Calculated properties

Within r²SCAN, Mg2Sn3O8 (#186) (remark: signs depend on the cell's orientation) is found to have a piezoelectric strain coefficient d15 of -1.2 pC/N, a piezoelectric strain coefficient d31 of 1.3 pC/N and a piezoelectric strain coefficient d33 of -5.6 pC/N.
Within r²SCAN+rVV10 and r²SCAN, InSbSe (#8) (remark: signs depend on the cell's orientation) is found to have a piezoelectric strain coefficient d31 of 4.8 pC/N, a piezoelectric strain coefficient d32 of 2.1 pC/N, a piezoelectric strain coefficient d33 of -23.5 pC/N and a piezoelectric strain coefficient d35 of -14.7 pC/N.
NbRhGe (#216) was studied in r²SCAN (remark: signs depend on the cell's orientation), where its piezoelectric strain coefficient d14 equals -1.3 pC/N.
BaAg2SnSe4 (#23) was studied in r²SCAN+rVV10 and r²SCAN (remark: signs depend on the cell's orientation), where its piezoelectric strain coefficient d14 equals -3.3 pC/N, its piezoelectric strain coefficient d25 equals -8.4 pC/N and its piezoelectric strain coefficient d36 equals -6.8 pC/N.